When hexagonal hafnium ruthenium silicide HfRuSi (space group P6̄2m) is calculated with r2SCAN, the average interband ε₂ between 800 and 2500 nm is 19.
When tetragonal Sr-Ca-Zn compound SrCaZn (space group I4mm) is calculated with r2SCAN, the average interband ε₂ between 800 and 2500 nm is 25.
We ran r²SCAN+rVV10 on monoclinic IrTeSe₄ (space group C2/m) and found that its average interband ε₂ between 800 and 2500 nm is 17.
We ran r2SCAN on monoclinic Pt₆Ba₂SiSb (space group C2/m) and found that its average interband ε₂ between 800 and 2500 nm is 28.
When monoclinic lanthanum zinc germanide La₃Zn₄Ge₂ (space group C2/m) is calculated with r2SCAN, the average interband ε₂ between 800 and 2500 nm is 28.
We ran r2SCAN on monoclinic Pd-Pt-In compound PdPt₂In₂ (space group C2/c) and found that its average interband ε₂ between 800 and 2500 nm is 38.
We ran r2SCAN on monoclinic Au-Zn-Al compound Au₅Zn₂Al₂ (space group C2/m) and found that its average interband ε₂ between 800 and 2500 nm is 52.
We ran r2SCAN on Zr5Pb3Te (space group P63/mcm) and found that its average interband ε₂ between 800 and 2500 nm is 38.
When tetragonal Rh₂LaB₂N (space group I4/mmm) is calculated with r2SCAN, the average interband ε₂ between 800 and 2500 nm is 5.6.
When Ba2PdZn6Al (space group R-3m) is calculated with r2SCAN, the average interband ε₂ between 800 and 2500 nm is 42.
When tetragonal Ni-Au-Zn compound NiAu₂Zn₄ (space group I4/mmm) is calculated with r2SCAN, the average interband ε₂ between 800 and 2500 nm is 23.
When orthorhombic barium scandium phosphide Ba₂ScP₂ (space group Ibam) is calculated with r²SCAN+rVV10, the average interband ε₂ between 800 and 2500 nm is 6.8.
When tetragonal barium calcium rhodium silicide BaCaRh₂Si₂ (space group P4mm) is calculated with r²SCAN+rVV10, the average interband ε₂ between 800 and 2500 nm is 24.
When hexagonal ZnSc₄C₂Sb (space group P6̄m2) is calculated with r2SCAN, the average interband ε₂ between 800 and 2500 nm is 28.
We ran r2SCAN on orthorhombic titanium silicide Ti₃Si₄ (space group Cmcm) and found that its average interband ε₂ between 800 and 2500 nm is 39.
We ran r²SCAN+rVV10 on monoclinic ordered CoTe₁.₅Se₀.₅ (space group C2/m) and found that its average interband ε₂ between 800 and 2500 nm is 25.
We ran r2SCAN on monoclinic Ag-Au-Sn compound Ag₂Au₈Sn (space group C2/m) and found that its average interband ε₂ between 800 and 2500 nm is 54.
When hexagonal Zr-Pd-Pt-Zn compound Zr₃Pd₂PtZn₃ (space group P6̄2m) is calculated with r2SCAN, the average interband ε₂ between 800 and 2500 nm is 39.
When La2Ni3CuSb4 (space group P-4m2) is calculated with r2SCAN, the average interband ε₂ between 800 and 2500 nm is 30.
When hexagonal scandium zirconium copper telluride Sc₃Zr₃CuTe₂ (space group P6̄2m) is calculated with r2SCAN, the average interband ε₂ between 800 and 2500 nm is 24.
When hexagonal Th-Ni compound Th₇Ni₃ (space group P6₃mc) is calculated with r2SCAN, the average interband ε₂ between 800 and 2500 nm is 87.
We ran r2SCAN on tetragonal Al₂PdIr₂CrTi₂ (space group P4̄m2) and found that its average interband ε₂ between 800 and 2500 nm is 27.
We ran r2SCAN on Ti4IrZn (space group P4/mmm) and found that its average interband ε₂ between 800 and 2500 nm is 30.
We ran r2SCAN on monoclinic hafnium niobium carbide Hf₂Nb₂C₃ (space group C2/m) and found that its average interband ε₂ between 800 and 2500 nm is 27.